Formula; Symmetry; Case; Functional; Remark; Formation energy with the Fermi level at midgap [eV]
Al₂Te₅; C2/m, monoclinic; Te vacancy, Wyckoff 4i, x = 0.41, y = 0, z = 0.12, growth conditions giving the defect its lowest formation energy; r2SCAN+rVV10 with HSE06 band edges; further charges may be stable; 1.20
In₂CaF₈; C2/m, monoclinic; In antisite on the Ca site, defect formation energy minimized over growth conditions; r2SCAN with HSE06 band edges; -; -1.74
V₂ZrCaO₈; I4̄m2, tetragonal; Al-on-Zr substitution, defect formation energy minimized over growth conditions; r2SCAN with HSE06 band edges; -; 2.97
Cu₃La₃Sb₄; I4̄3d, cubic; Mg-on-Cu substitution, defect formation energy minimized over growth conditions; r2SCAN with HSE06 band edges; -; 1.29
BiSb₇Te₁₂; C2/m, monoclinic; Bi interstitial, defect formation energy minimized over growth conditions; r2SCAN+rVV10 with HSE06 band edges; further charges may be stable; 2.00
C₁₄H₁₁LiO₄; P1̄, triclinic; H vacancy, 2i, frac. coords. 0.03 0.44 0.92, atomic μ fixed by the host's decomposition phases; r2SCAN+rVV10 with HSE06 band edges; -; 2.36
La2W2O9; P-1; interstitial O, in the growth that favours it most; r2SCAN with HSE06 band edges; -; 2.08
Li2SnSe3; Cc; interstitial Se, in the growth that favours it most; r2SCAN+rVV10 with HSE06 band edges; -; 1.27
InMg₂AgSe₄; I4̄2m, tetragonal; H interstitial, defect formation energy minimized over growth conditions; r2SCAN+rVV10 with HSE06 band edges; -; 1.44
zircon-type scandium arsenate; I4₁/amd, tetragonal; Cl-on-O substitution, defect formation energy minimized over growth conditions; r2SCAN with HSE06 band edges; -; 2.70
Mg₆GeO₈; Fm3̄m, cubic; Ge antisite on the Mg site, defect formation energy minimized over growth conditions; r2SCAN with HSE06 band edges; further charges may be stable; 1.23
BaCa2Si3O9; P-1; Ca vacancy, site 2i at 0.27 0.22 0.49, in the growth that favours it most; r2SCAN with HSE06 band edges; further charges may be stable; 0.93
Sr2P2S6; P21/c; interstitial H, in the growth that favours it most; r2SCAN with HSE06 band edges; -; 1.80
ZnYAsO; P4/nmm, tetragonal; Al-on-Zn substitution, defect formation energy minimized over growth conditions; r2SCAN with HSE06 band edges; further charges may be stable; 1.81
Mg2CdSe3; Cc; interstitial H, in the growth that favours it most; r2SCAN+rVV10 with HSE06 band edges; -; 1.74
C₂₂H₁₄ (pentacene); P2₁, monoclinic; Al-on-C substitution, 2a site (0.45, 0.62, 0.85), in equilibrium with the host's decomposition products; r2SCAN+rVV10 with HSE06 band edges; -; 3.14
HgCu₂SiTe₃Se; Cm, monoclinic; Te vacancy, 2a (0.64, 0, 0.21), allowed μ_i giving the lowest defect ΔH_f; r2SCAN+rVV10 with HSE06 band edges; further charges may be stable; 1.71
ZnMg₅O₆; C2/m, monoclinic; Al-on-Mg substitution, 2a (0, 0, 0), allowed μ_i giving the lowest defect ΔH_f; r2SCAN with HSE06 band edges; -; 0.24
antiperovskite BiSr₃N; -; N vacancy, defect formation energy minimized over growth conditions; r2SCAN+rVV10 with HSE06 band edges; further charges may be stable; -0.74
Zn₂TeSe; Cm, monoclinic; Se vacancy, 2a (0.93, 0, 0.29), allowed μ_i giving the lowest defect ΔH_f; r2SCAN+rVV10 with HSE06 band edges; -; 2.16
BaGa2Si2O8; C2/c; F on O's site, site 8f at 0.14 0.05 0.4, in the growth that favours it most; r2SCAN with HSE06 band edges; -; 0.55
AlGaP₂; R3m, rhombohedral; H interstitial, defect formation energy minimized over growth conditions; r2SCAN with HSE06 band edges; -; 2.18
cation-ordered wurtzite WZn₃N₄; -; Ce-on-Zn substitution, 2a site (0, 0.17, 0), in equilibrium with the host's decomposition products; r2SCAN with HSE06 band edges; -; 1.69
Ba2Sn; Pnma; interstitial Ba, in the growth that favours it most; r2SCAN with HSE06 band edges; -; 1.25